Fe17Y2C2 in C2/m was studied in r2SCAN, where its magnetization M equals 2.0 μ_B/atom.
Within r²SCAN+rVV10, Mg3MnTe4 in P-4m2 is found to have a bulk modulus B of 40 GPa.
Hg5Pd3Te in P-4m2 was studied in r²SCAN+rVV10, where its average volume per atom equals 22 Å³/atom.
Within HSE06, carbon incorporated on the silicon sublattice next to gallium incorporated on the silicon sublattice (C_Si–Ga_Si) in quartz (SiO2) in P3221 is found to have an ε(0/1−) − E_v of 2.11 eV and an E_c − ε(0/1−) of 5.67 eV.
Within r2SCAN, RhLaSi3 in I4mm is found to have an unscreened Drude plasma energy of 4.25 eV, a minimum unscreened plasma energy over polarizations of 4.00 eV, a lowest plasmon frequency of 15.91 eV, a −ε_1/ε_2 at 633 nm of 0.01, an α_s (opaque sample) of 44 % and a visible light transmission (VLT) through a 10 nm film of 23 %.
Within DD-RSH-CAM, nitrogen incorporated on the selenium sublattice (N_Se) in InMg2AgSe4 in I-42m (remark: further charges may be stable) is found to have an ε(1+/0) − E_v of 0.63 eV, an E_c − ε(1+/0) of 2.26 eV, an ε(0/1−) − E_v of 0.96 eV and an E_c − ε(0/1−) of 1.93 eV.
La5RuPb3 in P63/mcm was studied in r2SCAN, where its C_abs/V of a small sphere in water (400–700 nm) equals 15 μm²/μm³ and its C_abs/V of a small sphere in water (700–1350 nm) equals 5.7 μm²/μm³.
Within v2-sregTM, HfZrTaTe6 in P3m1 is found to have a density of electronic states g(E) within roughly 0.2 eV on either side of the Fermi level of 0.438 states/eV per atom.
CoTiF6 in R-3 was studied in r²SCAN+U, where its m_e* in the ab plane equals 38 m0.
Calcium incorporated on the aluminum sublattice next to germanium incorporated on the aluminum sublattice (Ca_Al–Ge_Al) in wurtzite AlN was studied in HSE06, where its pair binding energy (E_F at the VBM, isolated defects minus complex) equals -0.14 eV, its pair binding energy (E_F at midgap, isolated defects minus complex) equals 0.59 eV, its pair binding energy (E_F at the CBM, isolated defects minus complex) equals -0.15 eV and its pair binding energy (neutral pair from neutral constituents, isolated defects minus complex) equals 4.80 eV.
Within HSE06 with spin–orbit coupling, negative charge carriers (e⁻) in GaIn5F8 in I-4 is found to have a maximum power factor divided by relaxation time at room temperature of 11 ×10¹⁰ W/(m K² s), a maximum power factor divided by relaxation time at 600 K of 25 ×10¹⁰ W/(m K² s) and a maximum power factor divided by relaxation time at 900 K of 30 ×10¹⁰ W/(m K² s).
a CaFI/HfSeS heterobilayer was studied in r²SCAN+rVV10, where its E_bind equals 11.1 meV/Å^2, its vdW gap width equals 3.61 Å and its dipole-induced potential step at the interface equals -0.0582 eV.
CaTlSbI6 in P312 was studied in r²SCAN+rVV10, where its per-atom electron population of the occupied Tl(6s) states equals 2.0, its thallium 6s band centre (filled states only, valence band top at zero) equals -4.13 eV, its per-atom electron population of the occupied Tl(6p) states equals 1.0, its per-atom electron population of the occupied Sb(5s) states equals 2.0, its antimony 5s band centre (filled states only, valence band top at zero) equals -8.26 eV and its per-atom electron population of the occupied Sb(5p) states equals 2.4.
Within r2SCAN, AlZnMn2 in P4/mmm is found to have a magnetization M of 0.0 μ_B/atom.
Nitrogen incorporated on the sulfur sublattice (N_S) in Si2Se3S in Cm was studied in HSE06 (remark: further charges may be stable), where its ε(0/1−) − E_v equals 0.88 eV and its E_c − ε(0/1−) equals 2.01 eV.
Within r2SCAN, CuGe3P4 in Pmn21 is found to have an optical dielectric constant (real part, 633 nm) of 15 and an imaginary part of the dielectric constant at a wavelength of 633 nm of 7.7.
LaTl3Sb2Te6 in C2/m was studied in r²SCAN+rVV10, where its per-atom electron population of the occupied Tl(6s) states equals 1.9, its thallium 6s band centre (filled states only, valence band top at zero) equals -4.92 eV, its per-atom electron population of the occupied Tl(6p) states equals 1.1, its per-atom electron population of the occupied La(5d) states equals 1.8, its per-atom electron population of the occupied La(4f) states equals 0.2 and its lanthanum 4f band centre (filled states only, valence band top at zero) equals -1.32 eV.
Ag2MgBa2 in C2/m was studied in r2SCAN, where its optical dielectric constant (real part, 633 nm) equals -8.9 and its imaginary part of the dielectric constant at a wavelength of 633 nm equals 9.6.
Ca2TeBr2 in R3m was studied in HSE06+D3, where its average volume per atom equals 31 Å³/atom.
VScCa2O6 in P21/c was studied in r2SCAN, where its E_hull equals 59 meV/atom, its E_coh per atom equals 6.23 eV atom⁻¹ and its volumetric mass density equals 3.97 g/cc.
ScAs in P63/mmc (fixed ScSb cell) was studied in PBEsol, where its elastic stiffness c13 equals 5.29 GPa, its elastic stiffness c33 equals 116.8 GPa, its elastic stiffness c44 equals 32.95 GPa, its Poisson's ratio (Voigt–Reuss–Hill average) equals 0.124, its polycrystalline longitudinal sound velocity equals 4.576 km s⁻¹ and its transverse sound velocity v_t of the polycrystalline aggregate equals 2.997 km s⁻¹.
C9H7NO4Zn in C2/c was studied in HSE06, where its calculated VBM–CBM gap equals 4.7 eV.
Pb2SnCGe2 in I-4m2 (+3.6% [001]/[110] shear strain) was studied in MACE-MPA-0 (machine-learned potential), where its lowest ω_opt(Γ) (< 0 if imaginary) equals 47.58 cm⁻¹.
Within r²SCAN shifted to the HSE06 gap, Sn2FeTe2F2 in P-4m2 is found to have a calculated E_onset − E_g of 0.49 eV, a direct absorption onset at α = 10 μm⁻¹ of 1.42 eV, a direct optical absorption coefficient α at λ = 589 nm of 4.0 per μm and a theoretical maximum power conversion efficiency of a 0.5 μm thick solar cell from direct absorption of 18.4 %.
Within r2SCAN, Cu74Y26 metallic glass (remark: a learned potential made the glass) is found to have a DC electrical resistivity at room temperature in the Kubo–Greenwood formalism of 115 μΩ-cm.
Within r2SCAN, LaPt2Si2 in P21/c is found to have a per-atom electron population of the occupied Si(3p) states of 2.8 and a silicon 3p band centre (filled states only, Fermi level at zero) of -3.90 eV.
Within r²SCAN+rVV10, TaCr2S6 in C2/m is found to have a plasma frequency of 1.61 eV, an rms band velocity at the Fermi level of 2.52 ×10⁵ m/s, an interconnect figure of merit ρλ of 50.1 ×10⁻¹⁶ Ω m², a smallest principal plasma frequency of 0.46 eV, a maximum plasma frequency of 2.55 eV and a resistivity–mean free path product along the best axis of 20.7 ×10⁻¹⁶ Ω m².
Within r²SCAN+rVV10, MnLiCsSe2 in I-4m2 is found to have a conduction-band effective mass of 1.60 m0.
IrSr2BaO6 in P21/c was studied in r²SCAN shifted to the HSE06 gap, where its calculated E_onset − E_g equals 0.10 eV, its direct absorption onset at α = 10 μm⁻¹ equals 2.46 eV, its direct optical absorption coefficient α at λ = 589 nm equals 0.00 per μm and its theoretical maximum power conversion efficiency of a 0.5 μm thick solar cell from direct absorption equals 15.0 %.
A nanosheet of AgP2BiSe6 was studied in HSE06@PBE, where its calculated direct band gap equals 2.491 eV.
V2Al in Cmcm (+3% biaxial strain in the (010) plane, other dimensions held) was studied in PBEsol, where its density of electronic states g(E) within roughly 0.2 eV on either side of the Fermi level equals 0.976 states/eV per atom, its strain energy equals 26.22 meV/atom and its average in-plane normal stress (+ tensile, − compressive) equals 9.545 GPa.
Within optB88-vdW, a nanosheet of Mo2W3S7Se3 in Cm (2L) is found to have a cleavage energy E_cl of 0.5 J/m2.